We ran r2SCAN+U on MnSnGeO6 (P42nm) and found that its avg. spin mag. moment per Mn (own + induced) is 3 μB.
We ran DFT-r2SCAN on MoNiP<sub>2</sub> (P6<sub>3</sub>/mmc) and found that its Mo 4d partial density of states at the Fermi level per eV per Mo atom is 0.38, its Ni 3d partial density of states at the Fermi level per eV per Ni atom is 0.30 and its P 3p partial density of states at the Fermi level per eV per P atom is 0.12.
We ran DFT-r2SCAN on Sc<sub>5</sub>ON<sub>4</sub> (Immm) and found that its enthalpy of formation is -2.5 eV atom⁻¹.
We ran DFT-r2SCAN on CrV<sub>2</sub>Te<sub>4</sub> (C2/m) and found that its ρλ product along the least favorable axis is 70.8 ×10⁻¹⁶ Ω m² and its spin polarization P of the electric current is 99 %.